{"formula": "InScSb₂Te₆", "sg": "No. 160", "xc": "rVV10", "cell volume (hexagonal axes, 30 atoms) [Å³]": 988.6}
{"formula": "GaBi intermetallic", "sg": "No. 10", "xc": "DFT (r2SCAN)", "cell volume (Z = 1) [Å³]": 52.12, "volume per atom [Å³]": 26.06}
{"formula": "K₄SSe", "sg": "No. 123", "xc": "DFT (PBEsol)", "cell volume [Å³]": 209.3, "number of formula units Z": 1}
{"formula": "Ti₃Zr₂SiSb₃", "sg": "No. 193", "xc": "r2SCAN+rVV10", "cell volume (18 atoms) [Å³]": 341.6, "volume per atom [Å³]": 18.98}
{"formula": "(H3O)KSO4", "sg": "Cc", "xc": "r2SCAN+rVV10", "cell volume (40 atoms) [Å³]": 466.8}
{"formula": "Ta₇Cu₆ intermetallic", "sg": "No. 166", "xc": "DFT (PBEsol)", "cell volume (hexagonal axes) [Å³]": 572.4, "number of formula units Z": 3}
{"formula": "Pb₄HgS₃Se₂", "sg": "No. 139", "xc": "DFT (r2SCAN)", "cell volume [Å³]": 546.6, "number of atoms in the cell": 20, "volume per atom [Å³]": 27.33}
{"formula": "Rb₃CoH₆ (rubidium cobalt hydride)", "sg": "No. 225", "xc": "N12", "cell volume [Å³]": 612.0, "number of formula units Z": 4, "volume per atom [Å³]": 15.30}
{"formula": "DyPt₂Si₂ (dysprosium platinum silicide)", "sg": "No. 129", "xc": "DFT (r2SCAN)", "cell volume [Å³]": 170.7, "number of formula units Z": 2, "volume per atom [Å³]": 17.07}
{"formula": "Cs₃Sn₂Br₉ (cesium tin bromide)", "sg": "No. 156", "xc": "r2SCAN+rVV10", "cell volume (14 atoms) [Å³]": 502.3}
{"formula": "Sn₅SiC₄", "sg": "No. 8", "xc": "DFT (PBEsol)", "cell volume [Å³]": 339.4, "number of formula units Z": 2}
{"formula": "Ga₂NAs", "sg": "No. 26", "xc": "DFT (r2SCAN)", "cell volume (Z = 2) [Å³]": 130.8}